DFT results

DFT-r2SCAN predicts that the 119Sn Mössbauer effect in SnZnLa (space group P6₃/mmc) has a chemical isomer shift of tin relative to SnO₂ or CaSnO₃ of 1.76 mm/s, a Sn Mössbauer ΔEQ of 0.57 mm/s, an EFG tensor eigenvalue Vzz for Sn of -6.83 ×10²¹ V/m² and an electric field gradient asymmetry η at the tin nucleus of 0.00.
r²SCAN+rVV10 gives the (201) surface of Ag₂CuCa₃ (space group Pnma) an E_vac − EF of 3.19 eV.
DFT-r2SCAN predicts that K₃B₆O₁₀Br (space group R3m) (at 300 K) has a lattice thermal conductivity κL in the a direction of 2.4 W/mK, a κL along b of 2.4 W/mK and a lattice part of the thermal conductivity along c of 2.3 W/mK.
DFT-r2SCAN gives BaTl₂O₄ (space group Fd3̄m) a m*_DOS (electrons) of 0.36 m₀, a conduction band effective density of states Nc at 300 K of 5.5e+18 cm^-3, a splitting between the lowest and second-lowest conduction bands of 2.98 eV, a hole effective mass of 3.4 m₀, a hole density-of-states effective mass of 11 m₀ and a valence band effective density of states Nv at 300 K of 9.1e+20 cm^-3.
r²SCAN+rVV10 gives C₁₃H₁₆O₄S₂ (space group P2₁) a m*_DOS (electrons) of 14 m₀, a conduction band effective density of states Nc at 300 K of 1.3e+21 cm^-3, a splitting between the lowest and second-lowest conduction bands of 0.00 eV, a hole effective mass of 11 m₀, a hole density-of-states effective mass of 15 m₀ and a valence band effective density of states Nv at 300 K of 1.4e+21 cm^-3.
DFT-r2SCAN gives Ga₄YSr (space group I4̄m2) an unscreened free-electron (Drude) plasma energy of 4.13 eV, a lowest unscreened intraband plasma energy over electric-field directions of 3.59 eV, an energy of the lowest-lying plasmon of 13.06 eV, a solar absorptivity of the opaque material of 50 %, a visible light transmittance of a 10 nm film of 32 % and a bandwidth of hyperbolic dispersion of 0.00 eV.
r²SCAN with HSE06 band edges predicts that the oxygen self-interstitial in H-LaBO₃ (space group P2₁/m) (remark: further charges may be stable) has a zero-phonon line (ZPL) for electron capture at q = 0 of 4.32 eV.
r²SCAN+U gives MnSmO₃ (space group Pnma) a √⟨u_a²⟩ of O at 298 K of 0.080 Å, an rms displacement u_rms of O along [010] at T = 298 K of 0.074 Å and a 298 K rms displacement ⟨u_c²⟩^(1/2) of oxygen atoms of 0.075 Å.
DFT-r2SCAN gives Sr4Ti5Si4O22 (space group C2/m) an elastic stiffness constant C11 of 171 GPa, an elastic stiffness constant C12 of 93.5 GPa, an elastic stiffness constant C13 of 118 GPa, an elastic stiffness constant C22 of 301 GPa, an elastic stiffness constant C23 of 67.9 GPa and an elastic stiffness constant C33 of 256 GPa.
r²SCAN with HSE06 band edges predicts that Sn on Sb's site in half-Heusler NbRuSb (space group F-43m) (in the growth that favours it most) has a defect formation energy E^f for a mid-gap Fermi level of 0.20 eV.
r²SCAN+rVV10 predicts that BiBa₂Sb₂ (space group P4/mbm) has an EFG tensor eigenvalue Vzz for Ba of 5.64 ×10²¹ V/m², an electric field gradient asymmetry η at the barium nucleus of 0.06, an absolute value of the nuclear quadrupole coupling constant of barium of 32.2 MHz, a position of the highest-frequency peak in the barium NQR spectrum of 16.1 MHz, an EFG tensor eigenvalue Vzz for Bi of -111 ×10²¹ V/m² and an electric field gradient asymmetry η at the bismuth nucleus of 0.00.
DFT-r2SCAN gives Ag₅Mg₅Sr₂ (space group Pmmm) a bulk modulus K of 47 GPa.